DFT results

Calculations on a substitutional cadmium impurity at the silver site in Zn3AgBa2 (space group Fmmm) (substituted fraction x = 1/4) with DFT-LDA (remark: doubtful: it includes the strain energy of another functional's geometry) yield a substitution energy of 0.1 eV. Calculations on La3Rh7Pt2 (space group R-3m) with r²SCAN yield an average volume of lanthanum atoms by Bader partitioning of 19.7 Å^3, an average volume of rhodium atoms by Bader partitioning of 17.7 Å^3 and an average volume of platinum atoms by Bader partitioning of 18.4 Å^3. With r²SCAN+rVV10 shifted to the HSE06 gap, we obtain for C14H10O2N2Cl2 (space group P-1) a static refractive index n(0) of 1.82, a high-frequency dielectric constant of 3.31, a real part of the complex refractive index at 589 nm of 1.88, a double refraction at long wavelengths of 0.413, a 589 nm birefringence of 0.472 and a ν_d of 19. Calculations on RuRbFr2F6 (space group Fm-3m) with r²SCAN yield a valence band effective density of states N_v at 300 K of 3.2e+21 cm^-3, a splitting between the top valence band and the next same-spin band of 0.00 eV and a splitting between the highest spin-up and highest spin-down valence states of 0.38 eV. Calculations on SrAl3 (space group P63/mmc) with r²SCAN yield a V/N of 22 A^3/atom. With r²SCAN, we obtain for RuKCsF6 (space group Cm) a splitting between the top valence band and the next same-spin band of 0.72 eV. Calculations on Ti6C3S2 (space group C2/m) with HSEsol yield an average DOS within approximately ±0.4 eV of the Fermi level of 0.353 states/eV per atom. Calculations on MgBF5 (space group C2/c) with r²SCAN yield a C46 of -2.0 GPa. Calculations on ordered KI1.5Cl0.5 (space group R-3m) with r²SCAN yield a total magnetic moment per atom of 0.0 μB/atom. With r²SCAN, we obtain for Sn6Fe6Hf (space group P6/mmm) a Hf 5d projected DOS at the Fermi level (states/eV per Hf atom) of 0.80, a Fe 3d projected DOS at the Fermi level (states/eV per Fe atom) of 0.27, a Sn 5s projected DOS at the Fermi level (states/eV per Sn atom) of 0.021 and a Sn 5p projected DOS at the Fermi level (states/eV per Sn atom) of 0.088. With r²SCAN+rVV10, we obtain for NbFeS5 (space group P21/m) an average volume of iron atoms by Bader partitioning of 9.7 Å^3, an average volume of niobium atoms by Bader partitioning of 11.5 Å^3 and an average volume of sulfur atoms by Bader partitioning of 22.4 Å^3. With GGA-PBEsol, we obtain for AuCa (space group Cmcm) a lowest zone-center optical phonon frequency (negative if imaginary) of 60.81 cm⁻¹. With r²SCAN, we obtain for PtCo4Sc5 (space group P4/mmm) a worst-axis ρ_0λ of 19.1 ×10⁻¹⁶ Ω m² and a spin polarization P of the electric current of 61 %. Calculations on NiTi2Zr (space group Cmcm) with the RPA on formation and cohesion (on r²SCAN's orbitals) yield an E_coh (RPA) of 5.03 eV atom⁻¹. Calculations on SnHf2O6 (space group P42/mnm) with HSE yield a total magnetic moment per atom of 0.0 μB/atom. Calculations on V2CaO4 (space group P2/c) with r²SCAN+U yield a formation energy from the elements of -2.8 eV atom⁻¹.